According to r2SCAN meta-GGA, Sc<sub>3</sub>In<sub>5</sub>TaO<sub>14</sub> (P321, no. 150) has a density of 6.15 g/cm³, an energy relative to the most stable decomposition products of 303 meV per atom, a cohesive energy per atom of 5.48 eV per atom and a density of states at the Fermi level of 0.04 per eV per atom.
At the r²SCAN+U+rVV10 level, MnFeO<sub>2</sub>(OH) (P-1, no. 2) shows a density of 4.65 g/cm³ and an energy relative to the most stable decomposition products of 95 meV per atom.
According to r²SCAN+rVV10, NaSn<sub>2</sub>Sb<sub>2</sub> (R-3m, no. 166) has a density of 5.54 g/cm³, an energy relative to the most stable decomposition products of 6 meV per atom, a cohesive energy per atom of 2.93 eV per atom and a density of states at the Fermi level of 0.45 per eV per atom.
According to r2SCAN meta-GGA, ordered AlSb<sub>0.5</sub>As<sub>0.5</sub> (R-3m, no. 166) has a density of 3.860 g/cm³, a ⟨d<sub>NN</sub>⟩ of 2.580 Å, a lattice parameter along the a axis of 4.212 Å, a c-axis lattice parameter of 42.11 Å and an average nearest-neighbor distance at the 4-coordinate Sb site of 2.634 Å.
At the r²SCAN+rVV10 level, amorphous Ge31Te37Se32 (remark: a learned potential made the glass) shows a density of 4.905 g/cm³, an elastic modulus of 18.877 GPa, a ⟨CN⟩ of 2.630, an average bond length of 2.527 Å and a formation energy per atom of -0.066 eV per atom.
According to r2SCAN meta-GGA, ordered Ba<sub>0.75</sub>Ca<sub>0.25</sub>TaIr (I4mm, no. 107) has a density of 10.05 g/cm³, a ⟨d<sub>NN</sub>⟩ of 2.881 Å, a lattice parameter along the a axis of 6.410 Å, a c-axis lattice parameter of 15.64 Å and an average nearest-neighbor distance at the 14-coordinate Ca site of 3.652 Å.
At the r²SCAN+rVV10 level, Ba<sub>12</sub>MoSn<sub>4</sub>P<sub>10</sub>Cl (P1, no. 1) shows a density of 4.73 g/cm³, an energy relative to the most stable decomposition products of 221 meV per atom and a cohesive energy per atom of 3.96 eV per atom.
According to r2SCAN meta-GGA, Lu2MoO5 (P4/m) has a density of 8.69 g/cm³, an energy relative to the most stable decomposition products of 37 meV per atom and a cohesive energy per atom of 6.75 eV per atom.
According to r2SCAN meta-GGA, Ba<sub>2</sub>La<sub>4</sub>Mg<sub>3</sub>HfTa<sub>2</sub>O<sub>18</sub> (P2<sub>1</sub>/c, no. 14) has a density of 7.29 g/cm³, an energy relative to the most stable decomposition products of 13 meV per atom and a cohesive energy per atom of 6.74 eV per atom.
According to r2SCAN meta-GGA, Hg<sub>2</sub>Ir<sub>2</sub>O<sub>7</sub> (Fd-3m, no. 227) has a density of 11.20 g/cm³, an energy relative to the most stable decomposition products of -40 meV per atom, a cohesive energy per atom of 3.89 eV per atom and a density of states at the Fermi level of 0.45 per eV per atom.
At the r2SCAN meta-GGA level, FePt4 (I4/m) shows a density of 18.71 g/cm³, an energy relative to the most stable decomposition products of 66 meV per atom, a cohesive energy per atom of 5.67 eV per atom and a density of states at the Fermi level of 0.99 per eV per atom.
At the r²SCAN+rVV10 level, 1T-MnSe<sub>2</sub> shows a density of 5.643 g/cm³, a ⟨d<sub>NN</sub>⟩ of 2.486 Å, a lattice parameter along the a axis of 3.573 Å, a c-axis lattice parameter of 5.667 Å and an average nearest-neighbor distance at the 3-coordinate Se site of 2.486 Å.
According to r²SCAN+rVV10, Y<sub>4</sub>BiTe<sub>3</sub> (I4/mmm, no. 139) has a density of 6.68 g/cm³, an energy relative to the most stable decomposition products of 18 meV per atom, a cohesive energy per atom of 4.89 eV per atom and a density of states at the Fermi level of 0.51 per eV per atom.
At the r2SCAN meta-GGA level, Ti<sub>2</sub>VC<sub>3</sub> (P-3m1, no. 164) shows a density of 5.22 g/cm³, an energy relative to the most stable decomposition products of 15 meV per atom, a cohesive energy per atom of 6.99 eV per atom and a density of states at the Fermi level of 0.35 per eV per atom.
According to r2SCAN meta-GGA, Ba<sub>3</sub>AgBi<sub>4</sub>O<sub>12</sub> (Im-3, no. 204) has a density of 8.01 g/cm³, an energy relative to the most stable decomposition products of 52 meV per atom, a cohesive energy per atom of 4.24 eV per atom and a density of states at the Fermi level of 0.11 per eV per atom.
At the r²SCAN+D3(BJ) level, Mg<sub>5</sub>C (R-3m, no. 166) shows a density of 1.895 g/cm³, a ⟨d<sub>NN</sub>⟩ of 2.672 Å, a lattice parameter along the a axis of 3.287 Å, a c-axis lattice parameter of 37.52 Å and a mean radius of the first coordination shell around the magnesium site of 3.057 Å.
According to r2SCAN meta-GGA, TiZn (P4/mmm, no. 123) has a density of 6.12 g/cm³, an energy relative to the most stable decomposition products of -22 meV per atom, a cohesive energy per atom of 3.34 eV per atom and a density of states at the Fermi level of 0.50 per eV per atom.
According to r2SCAN meta-GGA, CaFeBN (P4/nmm, no. 129) has a density of 4.14 g/cm³.
According to r2SCAN meta-GGA, Y<sub>5</sub>Pb<sub>3</sub> (P6<sub>3</sub>/mcm, no. 193) has a density of 7.52 g/cm³, an energy relative to the most stable decomposition products of -73 meV per atom, a cohesive energy per atom of 4.38 eV per atom and a density of states at the Fermi level of 0.49 per eV per atom.
At the PBE0 level, Cs2Er2WO4(AsO4)2 (P212121) shows a density of 5.40 g/cm³ and an energy relative to the most stable decomposition products of 1 meV per atom.
According to r2SCAN meta-GGA, Rb2MnI5Br (I4mm) has a density of 4.432 g/cm³, a ⟨d<sub>NN</sub>⟩ of 2.943 Å, a lattice parameter along the a axis of 7.916 Å, a c-axis lattice parameter of 11.24 Å and a mean radius of the first coordination shell around the iodine site of 2.726 Å.
At the r2SCAN meta-GGA level, Ba<sub>4</sub>Ga<sub>2</sub>O<sub>7</sub> (P2<sub>1</sub>/c, no. 14) shows a density of 5.85 g/cm³.
At the r2SCAN meta-GGA level, GeAsTe (Pnna, no. 52) shows a density of 4.83 g/cm³, an energy relative to the most stable decomposition products of 1 meV per atom and a cohesive energy per atom of 3.06 eV per atom.
At the r²SCAN+U+rVV10 level, K<sub>2</sub>WOF<sub>6</sub> (Cm, no. 8) shows a density of 3.61 g/cm³ and an energy relative to the most stable decomposition products of 6 meV per atom.